First-principles data

Crystal; Space group; Functional; States at the Fermi level [per eV per atom]
Ag2BBaSe4; #121; DFT (r2SCAN); 0.47
IrTa2V; #225; DFT (r2SCAN); 0.28
Bi2CuHfS5; #36; r2SCAN+rVV10; 0.20
CaRh2Sr2; #71; DFT (r2SCAN); 0.44
Ni5Te4; #87; DFT (r2SCAN); 0.71
Ca2Pt3Ga5; Ibam; DFT (r2SCAN); 0.31
Ni5Cu5Zn2; C2/m; DFT (r2SCAN); 0.52
Mn2Se4Y; #63; DFT (r2SCAN); 0.29